{"formula": "Al2ZnSr2", "sg": "No. 12", "xc": "r2SCAN meta-GGA", "reflectance (450 nm) [%]": 53, "reflectance (550 nm) [%]": 50, "reflectance (633 nm) [%]": 54, "reflectance (650 nm) [%]": 55}
{"formula": "Zn3Rh4Zr", "sg": "No. 123", "xc": "r2SCAN meta-GGA", "reflectance (450 nm) [%]": 53, "reflectance (550 nm) [%]": 54, "reflectance (633 nm) [%]": 50, "reflectance (650 nm) [%]": 50}